Simulation summary

Within vdW-DF3-opt1, the (11$\bar{2}$0) facet of Zn$_2$HgS$_2$Se in R3m, #160 (5.9 Å slab) is found to have a surface electron affinity of 4.4 eV. The (010) facet of HgCd$_4$S$_3$Se$_2$ in R3m, #160 (6.3 Å slab) was studied in DFT-r2SCAN, where its surface electron affinity equals 4.2 eV. The (001) facet of delta′-SrSiO$_3$ in P2$_1$/c, #14 (O termination above SrO, from the bulk band edges) was studied in DFT-r2SCAN, where its surface electron affinity equals 1.2 eV. Within DFT-r2SCAN, the (010) facet of rossite (CaV$_2$O$_6$·4H$_2$O) (H termination above O (out of OH), H (out of OH), H and O, from the bulk band edges) is found to have a surface electron affinity of 3.4 eV. The (001) facet of RbSbBrF$_3$ in P$\bar{1}$, #2 (Br termination above Sb, from the bulk band edges) was studied in DFT-HSE06, where its surface electron affinity equals 2.4 eV. The (101) surface of CsYMo2O8 in P2/c (ending in O over O and 2 O, from the bulk band edges) was studied in DFT-r2SCAN, where its surface electron affinity equals 3.9 eV. Within DFT-r2SCAN, the (11$\bar{1}$) facet of TaInSr$_2$O$_6$ in C2/m, #12 (O termination above InTaO$_2$, from the bulk band edges) is found to have a surface electron affinity of 1.5 eV. Within DFT-HSE06, the (131) facet of Ca$_6$Se$_5$S in C2/m, #12 (Ca$_6$Se$_5$S termination above Ca$_6$Se$_5$S, from the bulk band edges) is found to have a surface electron affinity of 2.2 eV. Within DFT-r2SCAN, the (100) surface of ScFe2Si2 in Pbcm (ending in Si over Fe, from the bulk band edges) is found to have a surface electron affinity of 4.9 eV. Within DFT-r2SCAN, the (10$\bar{1}$0) facet of RhAuO$_2$ in P6$_3$/mmc, #194 (10.6 Å slab) is found to have a surface electron affinity of 4.8 eV. The (101) facet of BeMgTe$_2$ in I$\bar{4}$2d, #122 (half a plane of Te termination above Mg, from the bulk band edges) was studied in DFT-HSE06, where its surface electron affinity equals 3.1 eV. The (11-20) surface of VSiF6 in R-3 (ending in F over F and F, from the bulk band edges) was studied in DFT-HSE06, where its surface electron affinity equals 1.6 eV. Within rev-vdW-DF2, an ultrathin sheet of Ge$_2$SSe in Pmc2$_1$, #26 (2 monolayers) (remark: doubtful) is found to have a surface electron affinity of 3.6 eV. The (01$\bar{1}$) facet of LaAgSe$_2$O$_8$ in P$\bar{1}$, #2 (O termination above half a plane of O, LaSe and O, from the bulk band edges) was studied in DFT-r2SCAN, where its surface electron affinity equals 3.7 eV. The (101) surface of CsBrF in I4/mmm (ending in Cs over F, from the bulk band edges) was studied in r2SCAN+rVV10, where its surface electron affinity equals 2.8 eV. Within MGGAC, an ultrathin sheet of SnCu$_2$Cl$_6$ in R$\bar{3}$, #148 (1L) (remark: doubtful: the run may have ended in a false, metastable or unconverged electronic or spin state) is found to have a surface electron affinity of 4.5 eV. The (010) facet of YLuO$_4$ in Cm, #8 (3.6 Å slab) was studied in DFT-HSE06, where its surface electron affinity equals 1.6 eV. The (01-1) surface of Ba3SrMo4O16 in P1 (ending in BaSr over 2 O, from the bulk band edges) was studied in DFT-HSE06, where its surface electron affinity equals 1.4 eV. Within r2SCAN+U, the (010) surface of Rb4Fe2O5 in C2/c (ending in Rb over Rb and 2 O, from the bulk band edges) is found to have a surface electron affinity of -0.1 eV. Within DFT-HSE06, the (010) facet of BaZnC$_2$N$_4$ in Pbca, #61 (N termination above Ba, from the bulk band edges) is found to have a surface electron affinity of 0.3 eV. Within DFT-HSE06, the (210) facet of SrKPS$_4$ in Pnma, #62 (K termination above S, from the bulk band edges) is found to have a surface electron affinity of 1.9 eV. The (103) facet of AgBS$_2$ in I$\bar{4}$2d, #122 (half a plane of S termination above Ag, from the bulk band edges) was studied in DFT-HSE06, where its surface electron affinity equals 3.4 eV. The (01-15) surface of K2SrCr2O8 in R-3m (ending in O over 2 O, from the bulk band edges) was studied in DFT-r2SCAN, where its surface electron affinity equals 4.1 eV. Within DFT-r2SCAN, the (110) facet of AlK$_2$F$_5$ in P4/mmm, #123 (half a plane of K termination above F, from the bulk band edges) is found to have a surface electron affinity of -1.5 eV. The (100) facet of Zn$_4$Se$_3$S in P$\bar{4}$3m, #215 (half a plane of Zn termination above 2 Se, from the bulk band edges) was studied in DFT-r2SCAN, where its surface electron affinity equals 3.6 eV. An ultrathin sheet of N$_2$SI$_2$ in P2$_1$/c, #14 (1L) was studied in rev-vdW-DF2, where its surface electron affinity equals 4.1 eV. Within r2SCAN+rVV10, the (210) facet of luzonite-type GaIn$_3$As$_4$ in P$\bar{4}$3m, #215 (As termination above 2 In, from the bulk band edges) is found to have a surface electron affinity of 4.6 eV. Within DFT-r2SCAN, the (010) facet of RuSbTe in P2$_1$, #4 (Sb termination above Ru, from the bulk band edges) is found to have a surface electron affinity of 4.1 eV. Within DFT-r2SCAN, the (101) facet of VCs$_2$Cl$_4$Br$_2$ in I4/mmm, #139 (11.9 Å slab) is found to have a surface electron affinity of 5.4 eV. The (011) facet of GaBa$_3$S$_4$Br in Pnma, #62 (Br termination above Ba, from the bulk band edges) was studied in DFT-HSE06, where its surface electron affinity equals 0.9 eV. The (11$\bar{2}$0) facet of Al$_2$MgO$_4$ in P3m1, #156 (half a plane of AlO$_2$ termination above MgAlO$_2$, from the bulk band edges) was studied in DFT-HSE06, where its surface electron affinity equals 0.7 eV. The (100) surface of MgAl2Te4 in I-4 (ending in Te over half a plane of Te and MgAl2, from the bulk band edges) was studied in DFT-HSE06, where its surface electron affinity equals 3.8 eV.